Computed values

Mn$_3$CuP$_2$ (P$\bar{4}$m2, no. 115) was studied in r2SCAN, where its unit cell volume (Z = 1) equals 89.58 Å³. Within PBEsol, CdZn$_2$Se$_3$ (Imm2, no. 44) is found to have a volume of the conventional unit cell of 289.3 Å³, a number of formula units Z of 2 and a volume per atom of 24.11 Å³. Within r2SCAN, LiReF5 (P-1) is found to have a volume of the unit cell (Z = 2) of 164.6 Å³. Within r2SCAN, Zr2Ni3 (Cmcm) is found to have a unit cell volume (Z = 4) of 301.0 Å³.